Computed values

compound	symmetry	method	cell volume V [Å³]	number of atoms in the cell
SrCaPd₂Sn₄Si₂	C2, #5	HSEsol	453.9	20